First-principles data

r²SCAN+U run on F7LiVZn in P-1, No. 2, element: Li finished: average Li binding energy = 5.07 eV per atom, average voltage for full Li extraction = 5.07 V, relative volume increase over the lattice with all lithium extracted = -8.2 %, ΔE vs. competing phases (all Li extracted) = 56 meV atom⁻¹, hull distance of the fully Li-depleted structure = 56 meV atom⁻¹
r²SCAN+U run on Li2Co2(PO4)(P2O7) in Cm, element: Li finished: average Li binding energy = 4.89 eV per atom, average voltage for full Li extraction = 4.89 V, relative volume increase over the lattice with all lithium extracted = 0.7 %, ΔE vs. competing phases (all Li extracted) = 89 meV atom⁻¹, average voltage for complete lithium deintercalation = 4.89 V
r²SCAN+U run on LiCoPO4 in Pc, element: Li finished: average Li binding energy = 4.62 eV per atom, average voltage for full Li extraction = 4.62 V, relative volume increase over the lattice with all lithium extracted = -5.7 %, ΔE vs. competing phases (all Li extracted) = 59 meV atom⁻¹, average voltage for complete lithium deintercalation = 4.62 V